[PBEsol] Lu₂TiAlO₆ (I4/m, #87): unit cell volume (20 atoms) = 209.6 Å³
[HSE06] BaGaI₃ (Pnma, #62): volume of the conventional unit cell (Z = 4) = 860.6 Å³, volume per atom = 43.03 Å³
[r²SCAN] BaLaNi₃As₃O (P4/nmm, #129): volume of the unit cell (18 atoms) = 340.4 Å³
[r²SCAN+rVV10] Zn(H₂PO₄)₂·2H₂O (P2₁/c, #14): cell volume V (42 atoms) = 366.2 Å³
[PET-OMAD-S (machine-learned potential)] CdHgZn8S2Te8 (Cm): conventional cell volume = 1094 Å³, number of atoms in the cell = 40
[PET-OMat-S (machine-learned potential)] NaSbTe₂ (R3̄m, #166): volume of the conventional unit cell (hexagonal axes) = 389.0 Å³, number of formula units Z = 3, volume per atom = 32.42 Å³
[r²SCAN] MgHfTiO₅ (Cmc2₁, #36): cell volume V = 391.4 Å³, number of atoms in the cell = 32
[r²SCAN+U] BaYCo₂O₅ (P1, #1): volume of the conventional unit cell (Z = 2) = 228.1 Å³